La2AsO2 [I4/mmm], on the lattice of Y2AsO2 / r²SCAN+SOC / computed band gap 0.00 eV
PuBa4O5 [I4, No. 79] / HSE / computed band gap 0.00 eV
Cs2BrIF2 [I4mm, No. 107] / HSE / computed band gap 3.31 eV
TbBa2O3Cl [P4/nmm, No. 129] / HSE (remark: 4f levels left out) / computed band gap 4.78 eV